Simulation summary

Task: estimate the vdW-DF2 result for tetragonal Ti2Ge in I4/mcm, tetragonal.
Answer: formation energy -0.35 eV per atom

Task: estimate the r²SCAN result for orthorhombic V13Mn3 in Amm2, orthorhombic.
Answer: formation energy -0.05 eV per atom

Task: estimate the OFR2 result for cubic ScNi4Sb in F-43m, cubic (remark: doubtful: it includes the strain energy of another functional's geometry).
Answer: formation energy -0.36 eV per atom

Task: estimate the r²SCAN result for monoclinic Sr3Pd2Si4 in C2/m, monoclinic.
Answer: formation energy -0.71 eV per atom

Task: estimate the r²SCAN result for orthorhombic Y3Sc4Ir4 in Immm, orthorhombic.
Answer: formation energy -0.82 eV per atom

Q: What does r²SCAN give for PdNi6Ge4 in P3m1?
A: The formation energy is -0.19 eV per atom.

Task: estimate the r²SCAN+SOC result for trigonal RbHgBiBr6 in P312, trigonal (remark: doubtful: it includes the strain energy of another functional's geometry).
Answer: formation energy -1.08 eV per atom

Q: What does r²SCAN give for orthorhombic TiWCoCu in Pmmm, orthorhombic?
A: The formation energy is 0.12 eV per atom.

Q: What does r²SCAN+rVV10 give for VO3 in C2/m?
A: The formation energy is -2.15 eV per atom.

Q: What does rVV10 give for SnIn4S7 in P-3m1?
A: The formation energy is -0.63 eV per atom.

Task: estimate the r²SCAN+rVV10 result for Ba2SrAs in R3m.
Answer: formation energy -0.79 eV per atom

Task: estimate the r²SCAN result for monoclinic Sr4AuIn in C2/c, monoclinic.
Answer: formation energy -0.46 eV per atom

Q: What does TM give for rhombohedral Ge3Sn4 in R3c, rhombohedral (remark: doubtful: it includes the strain energy of another functional's geometry)?
A: The formation energy is 0.10 eV per atom.

Task: estimate the PET-OMat-S+D3(BJ) (machine-learned potential) result for monoclinic AgMnAlTe3 in Cm, monoclinic (remark: not the ground state).
Answer: formation energy -0.19 eV per atom

Task: estimate the r²SCAN result for monoclinic Na2Mg3F8 in C2/m, monoclinic.
Answer: formation energy -3.55 eV per atom

Task: estimate the r²SCAN+rVV10 result for trigonal NaSrYBr6 in P-31c, trigonal.
Answer: formation energy -2.13 eV per atom

Q: What does PET-OMat-S (machine-learned potential) give for Cd5ZnTe4Se2 in Cm?
A: The formation energy is -0.51 eV per atom.

Q: What does r²SCAN give for tetragonal Cr3RhIr4 in I4/mmm, tetragonal?
A: The formation energy is -0.23 eV per atom.

Q: What does r²SCAN give for monoclinic KRbLaYTeS3 in Pm, monoclinic?
A: The formation energy is -2.05 eV per atom.

Task: estimate the LDA result for LaIrAl2 in R3m (remark: doubtful: it includes the strain energy of another functional's geometry).
Answer: formation energy -0.68 eV per atom

Task: estimate the r²SCAN+rVV10 result for AgCd4Al(BF4)4F10 in P-1.
Answer: formation energy -2.76 eV per atom

Task: estimate the r²SCAN result for tetragonal AcPtAl4Si2 in P4/mmm, tetragonal.
Answer: formation energy -0.68 eV per atom

Q: What does RPA@PBEsol give for MnAuAg in I4mm (remark: doubtful: it includes the strain energy of another functional's geometry)?
A: The formation energy is -0.13 eV per atom.

Task: estimate the r²SCAN result for Na2Zn2O3 in P21/c.
Answer: formation energy -1.58 eV per atom

Q: What does r²SCAN give for Ti2Nb4Ga3C3 in C2/c?
A: The formation energy is -0.71 eV per atom.

Q: What does AM05 give for CoPt2Ge4 in C2/m (remark: doubtful: it includes the strain energy of another functional's geometry)?
A: The formation energy is -0.38 eV per atom.

Task: estimate the MACE-MPA-0 (machine-learned potential) result for alpha-ThSi2-type LaGe2.
Answer: formation energy -0.69 eV per atom

As measured, Y2S3 (P21/m) has a formation enthalpy of -1180 kJ/mol (298 K).
Task: estimate the HSE06+D3 result for orthorhombic Y2S3 in Pnma, orthorhombic.
Answer: formation energy -2.47 eV per atom

Task: estimate the r²SCAN result for rhombohedral Ce2NBr in R-3m, rhombohedral.
Answer: formation energy -1.64 eV per atom

Q: What does GGA-PBEsol give for cubic K2TiTaO6 in Fm-3m, cubic?
A: The formation energy is -2.53 eV per atom.

When Na2O (Fm-3m) is measured, the formation enthalpy is -418 kJ/mol (C1 (antifluorite), 298 K).
Task: estimate the rev-vdW-DF2 result for antifluorite Na2O.
Answer: formation energy -1.33 eV per atom

Q: What does r²SCAN give for monoclinic KZnSbBr2Cl4 in C2, monoclinic?
A: The formation energy is -1.32 eV per atom.